crystal & symmetry & method & remark & result \\
\hline
tetragonal TiNi$_3$Zn$_2$ & P4/mmm & DFT-r2SCAN & - & nearest neighbours (Ni–Zn) 2.48 Å; nearest neighbours (Ti–Ni) 2.60 Å \\
orthorhombic SnSeS & Pmn2$_1$ & r2SCAN+rVV10 & - & electron mass (along a) 0.24 m_e; electron mass (along c) 0.48 m_e; electron mass (along b) 0.49 m_e \\
CaZrAs2 & R-3m & DFT-r2SCAN & - & field gradient Vzz (Ca) -0.07 ×10²¹ V/m²; field gradient's asymmetry (Ca) 0.00; quadrupole coupling size (Ca) 0.072 MHz; highest NQR line (Ca) 0.016 MHz; field gradient Vzz (Zr) -2.06 ×10²¹ V/m²; field gradient's asymmetry (Zr) 0.00 \\
monoclinic V$_2$CoPt$_8$ & C2/m & DFT-r2SCAN & - & highest NQR line (Co) 7.47 MHz \\
hexagonal La$_3$Ni$_2$PtSn$_3$ & P$\bar{6}$2m & DFT-r2SCAN & - & bulk modulus 90 GPa \\
rhombohedral PtAgB & R$\bar{3}$m & DFT-r2SCAN & - & interband ε2 (0.5 eV) 9.6; interband ε2 (0.75 eV) 59; interband ε2 (1 eV) 40; interband ε2 (1.25 eV) 30; interband ε2 (1.5 eV) 28; interband ε2 (2 eV) 23 \\
interface between Rh(001) and AlF$_3$(01$\bar{1}$2) & - & r2SCAN+rVV10 & this method failed a lab check: a work of adhesion's change between two substrates & work of separation 0.51 J/m²; work of adhesion (at most twice the metal's surface energy) 0.51 J/m²; contact angle 147 degrees \\
hexagonal Sc$_3$Ni$_2$CuZn$_3$ & P$\bar{6}$2m & DFT-r2SCAN & - & bulk modulus 108 GPa \\